Simulation summary

crystal & symmetry & case & method & average lattice thermal conductivity at 300 K from the Boltzmann transport equation (PBEsol) [W/m·K] & PBEsol-BTE average phonon linewidth normalized by frequency at 300 K [%] & fraction of lattice thermal conductivity due to wave-like tunneling at 300 K from the Boltzmann transport equation with PBEsol [%] \\
\hline
TcIrSi3 & Pbcn & temperature: 300 & Boltzmann equation in PBEsol & 3.36 & 2.00 & 13.00 \\